[HSE06 + spin-orbit coupling] AgSnSbS₄ in Imma, CB electrons: Seebeck coefficient (1e+18 cm⁻³ doping, 300 K) = -348 uV/K, Seebeck coefficient (1e+19 cm⁻³ doping, 300 K) = -164 uV/K, Seebeck coefficient (1e+20 cm⁻³ doping, 300 K) = -58 uV/K
[HSE06 + spin-orbit coupling] BaPd₂Se₄ in P2₁/m, CB electrons: Seebeck coefficient (1e+18 cm⁻³ doping, 300 K) = -449 uV/K, Seebeck coefficient (1e+19 cm⁻³ doping, 300 K) = -254 uV/K, Seebeck coefficient (1e+20 cm⁻³ doping, 300 K) = -88 uV/K, Seebeck coefficient (1e+21 cm⁻³ doping, 300 K) = -17 uV/K
[HSE06 + spin-orbit coupling] CuAu-ordered InAlAs₂, positive charge carriers (holes): Seebeck coefficient (1e+18 cm⁻³ doping, 300 K) = 368 uV/K, Seebeck coefficient (1e+19 cm⁻³ doping, 300 K) = 208 uV/K, Seebeck coefficient (1e+20 cm⁻³ doping, 300 K) = 108 uV/K, Seebeck coefficient (1e+21 cm⁻³ doping, 300 K) = 40 uV/K
[HSE06 + spin-orbit coupling] Li14P2O3N6 in P-3, electrons: Seebeck coefficient (1e+18 cm⁻³ doping, 300 K) = -481 uV/K, Seebeck coefficient (1e+19 cm⁻³ doping, 300 K) = -293 uV/K, Seebeck coefficient (1e+20 cm⁻³ doping, 300 K) = -159 uV/K, Seebeck coefficient (1e+21 cm⁻³ doping, 300 K) = -62 uV/K
[HSE06 + spin-orbit coupling] UN₂ (uranium dinitride) in Fm-3m, CB electrons: Seebeck coefficient (1e+18 cm⁻³ doping, 300 K) = -663 uV/K, Seebeck coefficient (1e+19 cm⁻³ doping, 300 K) = -465 uV/K, Seebeck coefficient (1e+20 cm⁻³ doping, 300 K) = -271 uV/K, Seebeck coefficient (1e+21 cm⁻³ doping, 300 K) = -108 uV/K
[HSE06 + spin-orbit coupling] ZrTiO₄ (zirconium titanate) in I4₁/a, CB electrons: Seebeck coefficient (1e+18 cm⁻³ doping, 300 K) = -727 uV/K, Seebeck coefficient (1e+19 cm⁻³ doping, 300 K) = -528 uV/K, Seebeck coefficient (1e+20 cm⁻³ doping, 300 K) = -330 uV/K, Seebeck coefficient (1e+21 cm⁻³ doping, 300 K) = -136 uV/K
[r2SCAN + spin-orbit coupling] tetragonal silver gallium disulfide, CB electrons: Seebeck coefficient (1e+18 cm⁻³ doping, 300 K) = -278 uV/K, Seebeck coefficient (1e+19 cm⁻³ doping, 300 K) = -110 uV/K, Seebeck coefficient (1e+20 cm⁻³ doping, 300 K) = -30 uV/K
[r2SCAN + spin-orbit coupling] Hg₂Cd₂ZnSe₅ in I-4m2, positive charge carriers (holes) (remark: The undoped crystal's own electrons and holes change the coefficient by 10 μV/K or more up to 10¹⁹ per cm³ at 600 K and up to 10²⁰ at 900 K, and the second set's often at heavier doping and lower temperature too. Those values, of which some even have their sign reversed, hang on the gap, and on giving electrons and holes the same relaxation time. r2SCAN usually makes a gap too narrow. HSE06 gives these bands a gap of 0.68 eV): Seebeck coefficient (1e+18 cm⁻³ doping, 300 K) = 461 uV/K, Seebeck coefficient (1e+19 cm⁻³ doping, 300 K) = 282 uV/K, Seebeck coefficient (1e+20 cm⁻³ doping, 300 K) = 134 uV/K, Seebeck coefficient (1e+21 cm⁻³ doping, 300 K) = 42 uV/K
[HSE06 + spin-orbit coupling] BaCuSi2P3 in P21/m, holes: Seebeck coefficient (1e+18 cm⁻³ doping, 300 K) = 459 uV/K, Seebeck coefficient (1e+19 cm⁻³ doping, 300 K) = 266 uV/K, Seebeck coefficient (1e+20 cm⁻³ doping, 300 K) = 108 uV/K, Seebeck coefficient (1e+21 cm⁻³ doping, 300 K) = 25 uV/K
[r2SCAN + spin-orbit coupling] YInF₆ in Fm-3m, positive charge carriers (holes): Seebeck coefficient (1e+18 cm⁻³ doping, 300 K) = 831 uV/K, Seebeck coefficient (1e+19 cm⁻³ doping, 300 K) = 633 uV/K, Seebeck coefficient (1e+20 cm⁻³ doping, 300 K) = 435 uV/K, Seebeck coefficient (1e+21 cm⁻³ doping, 300 K) = 238 uV/K
[HSE06 + spin-orbit coupling] Nb₂MoO₈ in P1, positive charge carriers (holes): Seebeck coefficient (1e+18 cm⁻³ doping, 300 K) = 655 uV/K, Seebeck coefficient (1e+19 cm⁻³ doping, 300 K) = 457 uV/K, Seebeck coefficient (1e+20 cm⁻³ doping, 300 K) = 263 uV/K, Seebeck coefficient (1e+21 cm⁻³ doping, 300 K) = 94 uV/K
[r2SCAN + spin-orbit coupling] YF3 in P-3c1, holes: Seebeck coefficient (1e+18 cm⁻³ doping, 300 K) = 662 uV/K, Seebeck coefficient (1e+19 cm⁻³ doping, 300 K) = 465 uV/K, Seebeck coefficient (1e+20 cm⁻³ doping, 300 K) = 271 uV/K, Seebeck coefficient (1e+21 cm⁻³ doping, 300 K) = 109 uV/K
[r2SCAN + spin-orbit coupling] CuGaTeSe in R3m, CB electrons (remark: The undoped crystal's own electrons and holes change the coefficient by 10 μV/K or more up to 10²¹ per cm³ at 300 K, up to 10²¹ at 600 K and up to 10²¹ at 900 K, and the second set's often at heavier doping and lower temperature too. Those values hang on the overlap, and on giving electrons and holes the same relaxation time. r2SCAN can close a real gap. HSE06 gives these bands no gap): Seebeck coefficient (1e+18 cm⁻³ doping, 300 K) = -40 uV/K, Seebeck coefficient (1e+19 cm⁻³ doping, 300 K) = -41 uV/K, Seebeck coefficient (1e+20 cm⁻³ doping, 300 K) = -44 uV/K, Seebeck coefficient (1e+21 cm⁻³ doping, 300 K) = -45 uV/K
[HSE06] TlTbS₂ in R-3m, positive charge carriers (holes): Seebeck coefficient (1e+18 cm⁻³ doping, 300 K) = 363 uV/K, Seebeck coefficient (1e+19 cm⁻³ doping, 300 K) = 177 uV/K, Seebeck coefficient (1e+20 cm⁻³ doping, 300 K) = 53 uV/K
[r2SCAN + spin-orbit coupling] SnAs4Se7 in P-3m1, holes (remark: The undoped crystal's own electrons and holes change the coefficient by 10 μV/K or more up to 10¹⁸ per cm³ at 300 K, up to 10¹⁹ at 600 K and up to 10²⁰ at 900 K, and the second set's often at heavier doping and lower temperature too. Those values, of which some even have their sign reversed, hang on the gap, and on giving electrons and holes the same relaxation time. r2SCAN usually makes a gap too narrow. HSE06 gives these bands a gap of 0.42 eV): Seebeck coefficient (1e+18 cm⁻³ doping, 300 K) = 552 uV/K, Seebeck coefficient (1e+19 cm⁻³ doping, 300 K) = 366 uV/K, Seebeck coefficient (1e+20 cm⁻³ doping, 300 K) = 171 uV/K
[HSE06 + spin-orbit coupling] Cu₂CdGeTeSe₃ in Cm, CB electrons: Seebeck coefficient (1e+18 cm⁻³ doping, 300 K) = -198 uV/K, Seebeck coefficient (1e+19 cm⁻³ doping, 300 K) = -78 uV/K, Seebeck coefficient (1e+20 cm⁻³ doping, 300 K) = -43 uV/K
[r2SCAN + spin-orbit coupling] Ca₂(Se₂O₅)(SeO₃) in P-1, positive charge carriers (holes) (remark: The holes are so heavy that they may hop rather than move in bands, which the calculation assumes): Seebeck coefficient (1e+18 cm⁻³ doping, 300 K) = 726 uV/K, Seebeck coefficient (1e+19 cm⁻³ doping, 300 K) = 527 uV/K, Seebeck coefficient (1e+20 cm⁻³ doping, 300 K) = 329 uV/K, Seebeck coefficient (1e+21 cm⁻³ doping, 300 K) = 131 uV/K
[HSE06] Y₂Mo₃O₁₂ (yttrium molybdate) in Pba2, positive charge carriers (holes) (remark: The holes are so heavy that they may hop rather than move in bands, which the calculation assumes): Seebeck coefficient (1e+18 cm⁻³ doping, 300 K) = 813 uV/K, Seebeck coefficient (1e+19 cm⁻³ doping, 300 K) = 615 uV/K, Seebeck coefficient (1e+20 cm⁻³ doping, 300 K) = 417 uV/K, Seebeck coefficient (1e+21 cm⁻³ doping, 300 K) = 219 uV/K
[HSE06] HoWO₄Cl in C2/m, CB electrons: Seebeck coefficient (1e+18 cm⁻³ doping, 300 K) = -524 uV/K, Seebeck coefficient (1e+19 cm⁻³ doping, 300 K) = -328 uV/K, Seebeck coefficient (1e+20 cm⁻³ doping, 300 K) = -147 uV/K, Seebeck coefficient (1e+21 cm⁻³ doping, 300 K) = -36 uV/K
[r2SCAN + spin-orbit coupling] Pb₂Bi₂Se₅ in P-3m1, CB electrons (remark: The undoped crystal's own electrons and holes change the coefficient by 10 μV/K or more up to 10¹⁹ per cm³ at 600 K and up to 10¹⁹ at 900 K, and the second set's often at heavier doping and lower temperature too. Those values, of which some even have their sign reversed, hang on the gap, and on giving electrons and holes the same relaxation time. r2SCAN usually makes a gap too narrow. HSE06 gives these bands a gap of 0.30 eV): Seebeck coefficient (1e+18 cm⁻³ doping, 300 K) = -257 uV/K, Seebeck coefficient (1e+19 cm⁻³ doping, 300 K) = -112 uV/K, Seebeck coefficient (1e+20 cm⁻³ doping, 300 K) = -42 uV/K
[HSE06 + spin-orbit coupling] wurtzite zinc monosulfide in P6₃mc, positive charge carriers (holes): Seebeck coefficient (1e+20 cm⁻³ doping, 300 K) = 174 uV/K, Seebeck coefficient (1e+21 cm⁻³ doping, 300 K) = 62 uV/K
[HSE06 + spin-orbit coupling] Al₈SbAs₇ in F-43m, CB electrons: Seebeck coefficient (1e+18 cm⁻³ doping, 300 K) = -323 uV/K, Seebeck coefficient (1e+19 cm⁻³ doping, 300 K) = -145 uV/K, Seebeck coefficient (1e+20 cm⁻³ doping, 300 K) = -48 uV/K
[r2SCAN + spin-orbit coupling] AgMgGaSe₃ in Cm, positive charge carriers (holes) (remark: The undoped crystal's own electrons and holes change the coefficient by 10 μV/K or more up to 10¹⁹ per cm³ at 900 K, and the second set's often at heavier doping and lower temperature too. Those values hang on the gap, and on giving electrons and holes the same relaxation time. r2SCAN usually makes a gap too narrow. HSE06 gives these bands a gap of 1.30 eV): Seebeck coefficient (1e+18 cm⁻³ doping, 300 K) = 581 uV/K, Seebeck coefficient (1e+19 cm⁻³ doping, 300 K) = 383 uV/K, Seebeck coefficient (1e+20 cm⁻³ doping, 300 K) = 192 uV/K, Seebeck coefficient (1e+21 cm⁻³ doping, 300 K) = 43 uV/K
[HSE06] DyBi₂O₄I in P4/mmm, CB electrons: Seebeck coefficient (1e+18 cm⁻³ doping, 300 K) = -316 uV/K, Seebeck coefficient (1e+19 cm⁻³ doping, 300 K) = -138 uV/K, Seebeck coefficient (1e+20 cm⁻³ doping, 300 K) = -36 uV/K
[r2SCAN + spin-orbit coupling] SrZr4(AsO4)6 in R-3, electrons: Seebeck coefficient (1e+18 cm⁻³ doping, 300 K) = -678 uV/K, Seebeck coefficient (1e+19 cm⁻³ doping, 300 K) = -480 uV/K, Seebeck coefficient (1e+20 cm⁻³ doping, 300 K) = -281 uV/K, Seebeck coefficient (1e+21 cm⁻³ doping, 300 K) = -80 uV/K
[r2SCAN + spin-orbit coupling] CaPb₃ in Pm-3m, CB electrons (remark: The undoped crystal's own electrons and holes change the coefficient by 10 μV/K or more up to 10²⁰ per cm³ at 300 K, up to 10²¹ at 600 K and up to 10²¹ at 900 K, and the second set's often at heavier doping and lower temperature too. Those values hang on the overlap, and on giving electrons and holes the same relaxation time. r2SCAN can close a real gap. HSE06 gives these bands no gap): Seebeck coefficient (1e+18 cm⁻³ doping, 300 K) = -16 uV/K, Seebeck coefficient (1e+19 cm⁻³ doping, 300 K) = -16 uV/K, Seebeck coefficient (1e+20 cm⁻³ doping, 300 K) = -18 uV/K, Seebeck coefficient (1e+21 cm⁻³ doping, 300 K) = -34 uV/K
[r2SCAN + spin-orbit coupling] SrGeV₂O₈ in C2/c, CB electrons: Seebeck coefficient (1e+18 cm⁻³ doping, 300 K) = -734 uV/K, Seebeck coefficient (1e+19 cm⁻³ doping, 300 K) = -536 uV/K, Seebeck coefficient (1e+20 cm⁻³ doping, 300 K) = -338 uV/K, Seebeck coefficient (1e+21 cm⁻³ doping, 300 K) = -149 uV/K
[HSE06 + spin-orbit coupling] monoclinic SiP2O7 in P21/c, holes (remark: The holes are so heavy that they may hop rather than move in bands, which the calculation assumes): Seebeck coefficient (1e+18 cm⁻³ doping, 300 K) = 724 uV/K, Seebeck coefficient (1e+19 cm⁻³ doping, 300 K) = 525 uV/K, Seebeck coefficient (1e+20 cm⁻³ doping, 300 K) = 328 uV/K, Seebeck coefficient (1e+21 cm⁻³ doping, 300 K) = 147 uV/K
[HSE06 + spin-orbit coupling] Mg2ScSbO6 in R3, electrons: Seebeck coefficient (1e+18 cm⁻³ doping, 300 K) = -400 uV/K, Seebeck coefficient (1e+19 cm⁻³ doping, 300 K) = -210 uV/K, Seebeck coefficient (1e+20 cm⁻³ doping, 300 K) = -67 uV/K, Seebeck coefficient (1e+21 cm⁻³ doping, 300 K) = -47 uV/K
[r2SCAN + spin-orbit coupling] Ba₂YGeS₅ in Cmc2₁, CB electrons (remark: The undoped crystal's own electrons and holes change the coefficient by 10 μV/K or more up to 10²⁰ per cm³ at 300 K, up to 10²¹ at 600 K and up to 10²¹ at 900 K, and the second set's often at heavier doping and lower temperature too. Those values, of which some even have their sign reversed, hang on the overlap, and on giving electrons and holes the same relaxation time. r2SCAN can close a real gap. HSE06 gives these bands no gap): Seebeck coefficient (1e+18 cm⁻³ doping, 300 K) = 1 uV/K, Seebeck coefficient (1e+19 cm⁻³ doping, 300 K) = 1 uV/K, Seebeck coefficient (1e+20 cm⁻³ doping, 300 K) = 1 uV/K, Seebeck coefficient (1e+21 cm⁻³ doping, 300 K) = 1 uV/K
[HSE06 + spin-orbit coupling] W₃MoTe₂Se₆ in P-6m2, positive charge carriers (holes): Seebeck coefficient (1e+18 cm⁻³ doping, 300 K) = 562 uV/K, Seebeck coefficient (1e+19 cm⁻³ doping, 300 K) = 364 uV/K, Seebeck coefficient (1e+20 cm⁻³ doping, 300 K) = 168 uV/K, Seebeck coefficient (1e+21 cm⁻³ doping, 300 K) = 26 uV/K
[r2SCAN + spin-orbit coupling] Ba₃Rh(CN)₃ in P6₃/m, positive charge carriers (holes) (remark: The undoped crystal's own electrons and holes change the coefficient by 10 μV/K or more up to 10¹⁹ per cm³ at 600 K and up to 10²⁰ at 900 K, and the second set's often at heavier doping and lower temperature too. Those values, of which some even have their sign reversed, hang on the gap, and on giving electrons and holes the same relaxation time. r2SCAN usually makes a gap too narrow. HSE06 gives these bands a gap of 0.97 eV): Seebeck coefficient (1e+18 cm⁻³ doping, 300 K) = 680 uV/K, Seebeck coefficient (1e+19 cm⁻³ doping, 300 K) = 481 uV/K, Seebeck coefficient (1e+20 cm⁻³ doping, 300 K) = 283 uV/K, Seebeck coefficient (1e+21 cm⁻³ doping, 300 K) = 88 uV/K